First-principles data

r2SCAN+U+rVV10 predicts that FeMoO₄Br in Imm2 has a unit cell volume (14 atoms) of 254.1 Å³. SG4 predicts that YCuZn₄ in R3m has a unit cell volume (hexagonal axes) of 287.6 Å³, a number of formula units Z of 3 and a volume per atom of 15.98 Å³. DFT (r2SCAN) predicts that BiCd₂GaO₆ in R3 has a unit cell volume (hexagonal axes, 30 atoms) of 383.7 Å³ and a volume per atom of 12.79 Å³. DFT (r2SCAN) gives stannite-type Ag₂ZnGeS₄ a unit cell volume of 343.0 Å³, a number of atoms in the cell of 16 and a volume per atom of 21.44 Å³.